| formula | space group | system | functional | remark | electron band mass [m_0] | experimental value |
|---|---|---|---|---|---|---|
| CaO (quicklime) | - | - | PBE | - | 0.59 | CaO (phase not stated): electron mass = 0.68 m_e (700 to 800 K, polaron, Hall mobility) |
| antifluorite Rb2Se | Fm-3m | -2.25% biaxial strain in the (001) plane, other dimensions held | revTPSS | - | 0.33 | - |
| TiSi3C4 | P-4m2 | +1% biaxial strain in the (001) plane | GFN1-xTB (tight binding) | doubtful | 4.97 | - |
| tetragonal scandium aluminum arsenide (ScAlAs2) | P-4m2, tetragonal | - | PBE | - | 0.47 | - |